Calculated properties

Within r²SCAN, TiWB (space group Cmcm) is found to have a bare Drude plasma energy of 4.71 eV, a lowest principal unscreened plasma frequency of 3.02 eV, a first (lowest) plasmon energy of 23.33 eV, a solar absorptance at zero transmittance of 44 %, a daylight transmittance of a 10 nm film of 20 % and a hyperbolic spectral bandwidth Δ(ħω) of 0.00 eV.